With HSE06, we obtain for Sr2TiGeO6 (No. 225) a conventional cell volume (Z = 4) of 453.9 Å³ and a volume per atom of 11.35 Å³.
With r2SCAN+rVV10, we obtain for C12H16CaK2N12O16 (C2/m) a volume of the unit cell of 1155 Å³ and a number of atoms in the cell of 118.
With r2SCAN+U, we obtain for RbCr2F6 (No. 99) a unit cell volume of 136.9 Å³ and a number of atoms in the cell of 9.
With GGA-PBEsol, we obtain for MgMn3OTe3 (No. 5) a cell volume (Z = 2) of 363.5 Å³.
Calculations on RaMgPH (No. 156) with PET-MAD-S 1.6 (machine-learned potential) yield a volume of the unit cell of 94.26 Å³ and a number of formula units Z of 1.
With HSE06, we obtain for CoPtNi3Al3 (P4mm) a unit cell volume of 94.42 Å³ and a number of atoms in the cell of 8.
With optB86b-vdW, we obtain for Au4Zn2Al (No. 139) a cell volume V (Z = 2) of 240.7 Å³.
With GGA-PBE, we obtain for Y2ZrAs2 (P4/mbm) a volume of the unit cell (Z = 2) of 225.4 Å³.
With vdW-DF3-opt1, we obtain for Hf3PdNi2 (No. 123) a unit cell volume of 97.10 Å³ and a number of formula units Z of 1.
Calculations on CaF2·5H2O (No. 5) with r2SCAN+D3 yield a volume of the conventional unit cell (72 atoms) of 642.2 Å³.
With rev-vdW-DF2, we obtain for rock-salt PbSe (Fm-3m) a volume of the conventional unit cell (8 atoms) of 242.9 Å³.
With EAM (force field), we obtain for FePt2Ag (C2/m) a conventional cell volume of 113.3 Å³ and a number of atoms in the cell of 8.
Calculations on ScCrO4Cl (No. 2) with r²SCAN yield a volume of the conventional unit cell of 200.2 Å³ and a number of formula units Z of 2.
With r²SCAN, we obtain for YCu2Zn3 (No. 191) a volume of the conventional unit cell (Z = 1) of 93.84 Å³.
Calculations on ZnMnCl4 (No. 166) with r2SCAN+U+rVV10 yield a unit-cell volume (hexagonal axes, Z = 3) of 392.8 Å³.
Calculations on Ti3Mo3Ge2Si (No. 189) with r²SCAN yield a unit-cell volume (Z = 1) of 138.7 Å³.
With LDA, we obtain for LaZnSi3 (I-4m2) a cell volume V of 181.8 Å³ and a number of atoms in the cell of 10.
With PBE+D3(BJ), we obtain for SnCuO2 (No. 99) a unit cell volume (Z = 1) of 60.36 Å³.
With GGA-PBE, we obtain for Na12O4BrClI2 (No. 139) a volume of the conventional unit cell (40 atoms) of 808.5 Å³ and a volume per atom of 20.21 Å³.
Calculations on CeOSe (No. 216) with PBE+D3(BJ) yield a unit-cell volume of 246.3 Å³ and a number of atoms in the cell of 12.
Calculations on WMo (Cmmm) with LDA yield a volume of the unit cell of 61.07 Å³, a number of formula units Z of 2 and a volume per atom of 15.27 Å³.
With r²SCAN, we obtain for rock-salt AlAs (No. 225) a unit cell volume of 145.5 Å³ and a number of formula units Z of 4.
Calculations on zinc-blende GaAs (F-43m) with GGA-PBEsol yield a volume of the conventional unit cell (8 atoms) of 181.4 Å³.
Calculations on Sr3SnO4 (No. 217) with r²SCAN yield a unit cell volume of 1103 Å³, a number of atoms in the cell of 64 and a volume per atom of 17.24 Å³.
Calculations on CrNi6Sn (P4/mmm) with r²SCAN yield a cell volume of 93.92 Å³, a number of atoms in the cell of 8 and a volume per atom of 11.74 Å³.
With r²SCAN, we obtain for tetragonal rutile VO2 a volume of the conventional unit cell (6 atoms) of 58.34 Å³ and a volume per atom of 9.724 Å³.
Calculations on Cu2Zn4AlSi (No. 187) with GGA-PBEsol yield a cell volume V of 112.9 Å³, a number of atoms in the cell of 8 and a volume per atom of 14.11 Å³.
With r²SCAN, we obtain for KNa2Nb2O4 (R-3m) a cell volume V (hexagonal axes, Z = 3) of 360.2 Å³.
With HSE06, we obtain for KN3 (No. 123) a volume of the unit cell of 71.43 Å³ and a number of atoms in the cell of 4.
Calculations on PdPt3Ge4 (Pm) with r²SCAN yield a volume of the conventional unit cell of 130.9 Å³, a number of atoms in the cell of 8 and a volume per atom of 16.36 Å³.
With GGA-PBEsol, we obtain for Cd3Hg2Te5 (R3m) a unit cell volume (hexagonal axes, 30 atoms) of 1029 Å³ and a volume per atom of 34.30 Å³.
With GGA-PBEsol, we obtain for In3AlN2Sb2 (No. 35) a conventional cell volume of 354.3 Å³ and a number of formula units Z of 2.